Compound & Space group & Case & Theory & Remark & Change in total supercell magnetisation on introducing a vacancy [μB] \\
\hline
NaBa$_2$Y$_3$Ag$_3$Te$_9$ & Cmcm & neutral sodium vacancy ($\mathrm{V_{Na}}$) & r²SCAN & - & 0.00 \\
BaAg$_2$Al$_3$ & P6/mmm & neutral barium vacancy ($\mathrm{V_{Ba}}$) & r²SCAN & - & 0.00 \\
Hf$_2$Sb & I4/mmm & neutral hafnium vacancy ($\mathrm{V_{Hf}}$) & GGA-PBEsol & - & 0.00 \\
Li4Mn3Ti5O16 & Pm & neutral O vacancy & r2SCAN+U & - & -2 \\
Sm2BeGa2O7 & P-421m & neutral O vacancy & r²SCAN & 4f moments left out & 0.00 \\